Simulation summary

Compound; Symmetry; Method; Result
MgZrMo; P4/nmm; r2SCAN meta-GGA; "magnitude of the Zr quadrupole coupling constant 1.78 MHz; highest nuclear quadrupole resonance frequency of zirconium 0.533 MHz; Mo-site Vzz 1.68 ×10²¹ V/m²; EFG asymmetry parameter η at the Mo site 0.00; magnitude of the Mo quadrupole coupling constant 0.893 MHz; highest nuclear quadrupole resonance frequency of molybdenum 0.268 MHz"
RbNaIn2I6; R3; r2SCAN+rVV10; "magnitude of the Na quadrupole coupling constant 0.365 MHz; highest nuclear quadrupole resonance frequency of sodium 0.183 MHz"
Rb2NaTl3Cl6; C2/m; r2SCAN+rVV10; "magnitude of the Na quadrupole coupling constant 1.25 MHz; highest nuclear quadrupole resonance frequency of sodium 0.635 MHz"
Ti3SbTe3; P63/m; r2SCAN+rVV10; "magnitude of the Sb quadrupole coupling constant 37.6 MHz; highest nuclear quadrupole resonance frequency of antimony 11.1 MHz; Te-site Vzz 6.30 ×10²¹ V/m²; EFG asymmetry parameter η at the Te site 0.49"
Sr2LaGa4; Immm; r2SCAN meta-GGA; "magnitude of the La quadrupole coupling constant 11.7 MHz; highest nuclear quadrupole resonance frequency of lanthanum 2.50 MHz"
K2InCl5·H2O; Pnma; r2SCAN meta-GGA; "magnitude of the In quadrupole coupling constant 17.6 MHz; highest nuclear quadrupole resonance frequency of indium 2.93 MHz; O-site Vzz -15.2 ×10²¹ V/m²; EFG asymmetry parameter η at the O site 0.55; magnitude of the O quadrupole coupling constant 9.43 MHz; highest nuclear quadrupole resonance frequency of oxygen 2.69 MHz"
Sc2N; R-3m; r2SCAN meta-GGA; "magnitude of the N quadrupole coupling constant 0.365 MHz; highest nuclear quadrupole resonance frequency of nitrogen 0.274 MHz"
BaZrSeS2; P4/mmm; r2SCAN+rVV10; "magnitude of the S quadrupole coupling constant 1.59 MHz; highest nuclear quadrupole resonance frequency of sulfur 0.869 MHz"
Hf3Ti2Sn3; P6_3/mcm; r2SCAN meta-GGA; "magnitude of the Ti quadrupole coupling constant 15.8 MHz; highest nuclear quadrupole resonance frequency of titanium 3.40 MHz; Sn-site Vzz 11.8 ×10²¹ V/m²; EFG asymmetry parameter η at the Sn site 0.52"
Ca4TiTa3N8; R-3m; r2SCAN meta-GGA; "magnitude of the Ta quadrupole coupling constant 309 MHz; highest nuclear quadrupole resonance frequency of tantalum 66.2 MHz"
Sr2CaAmO6; P21/c; r2SCAN meta-GGA; "magnitude of the Ca quadrupole coupling constant 0.801 MHz; highest nuclear quadrupole resonance frequency of calcium 0.159 MHz"
SrCaPtAg; Amm2; r2SCAN meta-GGA; "magnitude of the Ca quadrupole coupling constant 1.40 MHz; highest nuclear quadrupole resonance frequency of calcium 0.292 MHz; Ag-site Vzz 9.06 ×10²¹ V/m²; EFG asymmetry parameter η at the Ag site 0.20"